Ca2Sb in P4/nmm by r2SCAN+rVV10 -> energy above the convex hull 57 meV per atom, E_coh 3.42 eV/atom, density of states at the Fermi level 0.12 per eV per atom, bare electronic specific heat coefficient γ 0.87 mJ/(mol K²), ρ 3.63 g/cm^3, formation enthalpy with spin-orbit coupling -1.008 eV/atom [experiment: Ca2Sb (I4mm): density 3.65 g/cm³ (single crystal)]